DFT results

Y₅Au₂Si₂ (space group Cmce, #64) / r²SCAN / ΔH_f: -0.84 eV/atom
YRhPtAu (space group Pmmm, #47) / PET-OMAD-S (machine-learned potential) / ΔH_f: -0.77 eV/atom
RbYSeTe (space group R3m, #160) / SevenNet-0 (machine-learned potential) / ΔH_f: -1.59 eV/atom
Li₂FeWO₆ (space group P1, #1) / r²SCAN+U / ΔH_f: -1.97 eV/atom
α-dialuminum trisulfide / r²SCAN / ΔH_f: -1.24 eV/atom; vs lab value: formation enthalpy = -724 kJ/mol (single crystal, 298 K)
Fe₄Co₈InGa₃ (space group Pm3̄m, #221) / LDA (remark: doubtful: it includes the strain energy of another functional's geometry) / ΔH_f: -0.13 eV/atom
BaCuSn (space group P6̄m2, #187) / r²SCAN / ΔH_f: -0.44 eV/atom
HfV3O9 (space group Cc) / r²SCAN+U / ΔH_f: -2.69 eV/atom
CoGaNbS₄ (space group Pc, #7) / r²SCAN+rVV10 / ΔH_f: -0.91 eV/atom
CdI2-type cobaltous iodide / rVV10 / ΔH_f: 0.00 eV/atom; vs lab value: formation enthalpy = -88.7 kJ/mol (298 K)
TaMo6 (space group Fmmm) / r²SCAN+SOC (remark: doubtful: it includes the strain energy of another functional's geometry) / ΔH_f: -0.05 eV/atom
BaAg2Sn (space group R-3m) / r²SCAN / ΔH_f: -0.36 eV/atom